Computed values

[PBEsol+DMFT] B11 TiAu in P4/nmm: electronic heat capacity coefficient γ = 2.930 mJ/(mol K²)
[r²SCAN] Pd2Pt8Al in Immm: energy above hull = 81 meV/atom, cohesive energy = 5.41 eV/atom, states at Fermi level = 0.84 per eV per atom, unenhanced Sommerfeld coefficient = 21.8 mJ/(mol K²), density = 17.24 g/cm³, formation energy with spin-orbit coupling = -0.195 eV/atom
[r²SCAN] La₂ZnPtO₆ in R3̄: vibrational entropy (50 K) = 23 J/(mol K), vibrational entropy (100 K) = 75 J/(mol K), vibrational entropy (200 K) = 170 J/(mol K), vibrational entropy (298 K) = 245 J/(mol K), vibrational entropy (600 K) = 400 J/(mol K), vibrational entropy (1000 K) = 523 J/(mol K)
[r²SCAN] Ta₂MoAu in P4/mmm: energy above hull = 71 meV/atom, cohesive energy = 6.35 eV/atom, states at Fermi level = 0.70 per eV per atom, unenhanced Sommerfeld coefficient = 6.64 mJ/(mol K²), density = 15.85 g/cm³, formation energy with spin-orbit coupling = -0.133 eV/atom
[r2SCAN+rVV10] amorphous In50Si30Zn20 oxide (remark: a learned potential made the glass): vibrational entropy at 300 K = 2.39 k_B per atom, zero-point energy = 74.9 meV/atom
[a learned potential, quasi-harmonic to first order, at constant pressure, without any electrons' part, on a structure that the potential relaxed and DFT didn't] Sc8O in P-3m1: heat capacity at constant pressure at 300 K by a learned potential = 209.7 J/(mol K)
[r2SCAN+rVV10] Tl₂InPaTe₄ in P2/m: energy above hull = 49 meV/atom, cohesive energy = 3.64 eV/atom, states at Fermi level = 0.35 per eV per atom, unenhanced Sommerfeld coefficient = 6.48 mJ/(mol K²), density = 7.67 g/cm³, formation energy with spin-orbit coupling = -0.584 eV/atom
[PBEsol+DMFT] ZrW₂VC₄ in C2/m: electronic heat capacity coefficient γ = 8.624 mJ/(mol K²)
[r²SCAN] LaMg₂Ge₂ in P4/mmm: energy above hull = 16 meV/atom, cohesive energy = 3.65 eV/atom, states at Fermi level = 0.32 per eV per atom, unenhanced Sommerfeld coefficient = 3.75 mJ/(mol K²), density = 4.92 g/cm³
[r²SCAN] Pd₄Pt₄Te in I4/mmm: energy above hull = 48 meV/atom, cohesive energy = 4.69 eV/atom, states at Fermi level = 0.87 per eV per atom, unenhanced Sommerfeld coefficient = 18.45 mJ/(mol K²), density = 15.67 g/cm³, formation energy with spin-orbit coupling = -0.079 eV/atom
[r²SCAN] La2InN in Cmcm: energy above hull = 45 meV/atom, cohesive energy = 4.83 eV/atom, states at Fermi level = 0.56 per eV per atom, unenhanced Sommerfeld coefficient = 5.32 mJ/(mol K²), density = 6.91 g/cm³
[r²SCAN] Rh₂O₂F₃ in C2/c: energy above hull = 0.0 meV/atom, cohesive energy = 4.20 eV/atom, states at Fermi level = 0.25 per eV per atom, unenhanced Sommerfeld coefficient = 4.13 mJ/(mol K²), density = 6.37 g/cm³
[r²SCAN] Y4Al in I4/m: energy above hull = 36 meV/atom, cohesive energy = 4.18 eV/atom, states at Fermi level = 0.76 per eV per atom, unenhanced Sommerfeld coefficient = 8.90 mJ/(mol K²), density = 4.25 g/cm³
[PBEsol+DMFT] D022 VPt₃ in I4/mmm: electronic heat capacity coefficient γ = 16.980 mJ/(mol K²)
[r²SCAN] NaTlF₄ in P3₁21: isochoric heat capacity (50 K) = 31.2 J/(mol K), isochoric heat capacity (100 K) = 73.8 J/(mol K), isochoric heat capacity (200 K) = 117.6 J/(mol K), isochoric heat capacity (298 K) = 133.2 J/(mol K), isochoric heat capacity (600 K) = 145.2 J/(mol K), isochoric heat capacity (1000 K) = 148.2 J/(mol K)
[PBEsol+DMFT] NiAgIn4 in P4/mmm, at 6 GPa: electronic heat capacity coefficient γ = 4.854 mJ/(mol K²)
[r²SCAN] amorphous Fe₇₂W₁₃B₁₅ (remark: a learned potential made the glass): vibrational entropy at 300 K = 3.33 k_B per atom, zero-point energy = 43.9 meV/atom
[r²SCAN] La₃Ga₄Si₄ in C2/m: energy above hull = 116 meV/atom, cohesive energy = 4.36 eV/atom, states at Fermi level = 0.36 per eV per atom, unenhanced Sommerfeld coefficient = 9.2 mJ/(mol K²), density = 5.68 g/cm³
[r2SCAN+rVV10] Mg3Ga2Se6 in R3: isochoric heat capacity (50 K) = 87 J/(mol K), isochoric heat capacity (100 K) = 165 J/(mol K), isochoric heat capacity (200 K) = 233 J/(mol K), isochoric heat capacity (298 K) = 254 J/(mol K), isochoric heat capacity (600 K) = 270 J/(mol K), isochoric heat capacity (1000 K) = 273 J/(mol K)
[r²SCAN] Ir7Ru in P-6m2: mean linear thermal expansion coefficient at 300 K = 6.693 10⁻⁶/K, mean Grüneisen parameter at 300 K = 2.602, heat capacity at constant pressure at 300 K = 200.40 J/(mol K), entropy at 298.15 K = 288.72 J/(mol K)
[r²SCAN] Li₂W₂O₇ in P1̄: vibrational entropy (50 K) = 16 J/(mol K), vibrational entropy (100 K) = 52 J/(mol K), vibrational entropy (200 K) = 132 J/(mol K), vibrational entropy (298 K) = 202 J/(mol K), vibrational entropy (600 K) = 361 J/(mol K), vibrational entropy (1000 K) = 492 J/(mol K)
[r²SCAN] Zr₂V₃Ru in P6₃/mmc: isochoric heat capacity (50 K) = 27.0 J/(mol K), isochoric heat capacity (100 K) = 84.6 J/(mol K), isochoric heat capacity (200 K) = 127.8 J/(mol K), isochoric heat capacity (298 K) = 139.2 J/(mol K), isochoric heat capacity (600 K) = 147.0 J/(mol K), isochoric heat capacity (1000 K) = 148.8 J/(mol K)
[PBEsol+DMFT] VReFe₄ in F4̄3m, +2% biaxial strain in the (001) plane, other dimensions held: electronic heat capacity coefficient γ = 62.04 mJ/(mol K²)
[r2SCAN, harmonic] double perovskite Ba₂ScNbO₆: vibrational entropy at 298 K by r2SCAN = 231 J/(mol K), highest phonon at Γ without the LO shift by r2SCAN = 794 cm⁻¹, most imaginary phonon (negative, or 0 if there is none) by r2SCAN = 0 cm⁻¹, lowest optical phonon at Γ (negative if imaginary) by r2SCAN = 109 cm⁻¹, mean phonon frequency by r2SCAN = 300 cm⁻¹, zero-point energy by r2SCAN = 55.7 meV per atom
[PBEsol+DMFT] Sc₅Co₄Ni in P4/mmm, +2.4% uniaxial strain along [100]: electronic heat capacity coefficient γ = 25.89 mJ/(mol K²)
[r2SCAN+rVV10] amorphous Hf36Ta29Al18Zr17 oxide (remark: a learned potential made the glass): vibrational entropy at 300 K = 2.26 k_B per atom, zero-point energy = 72.9 meV/atom
[r²SCAN] TlHCO2 in Pnna: isochoric heat capacity (50 K) = 38.0 J/(mol K), isochoric heat capacity (100 K) = 59.0 J/(mol K), isochoric heat capacity (200 K) = 71.5 J/(mol K), isochoric heat capacity (298 K) = 78.0 J/(mol K), isochoric heat capacity (600 K) = 96.0 J/(mol K), isochoric heat capacity (1000 K) = 109.0 J/(mol K)
[r2SCAN+rVV10] amorphous (TiO₂)₀.₇₈(Y₂O₃)₀.₂₂ (remark: a learned potential made the glass): vibrational entropy at 300 K = 2.19 k_B per atom, zero-point energy = 70.7 meV/atom
[PBEsol+DMFT] Ti3Te2 in I4/mmm: electronic heat capacity coefficient γ = 10.750 mJ/(mol K²)
[r²SCAN] Ti₃Sb in Cmcm: energy above hull = 20 meV/atom, cohesive energy = 4.57 eV/atom, states at Fermi level = 0.65 per eV per atom, unenhanced Sommerfeld coefficient = 6.08 mJ/(mol K²), density = 6.21 g/cm³, formation energy with spin-orbit coupling = -0.422 eV/atom
[r²SCAN] LaMgPd4Zn2 in R-3m: energy above hull = 63 meV/atom, cohesive energy = 3.79 eV/atom, states at Fermi level = 0.47 per eV per atom, unenhanced Sommerfeld coefficient = 8.88 mJ/(mol K²), density = 8.46 g/cm³
[r²SCAN] MgCu₅In₂ in P4/mmm: energy above hull = 80 meV/atom, cohesive energy = 3.27 eV/atom, states at Fermi level = 0.24 per eV per atom, unenhanced Sommerfeld coefficient = 4.56 mJ/(mol K²), density = 8.05 g/cm³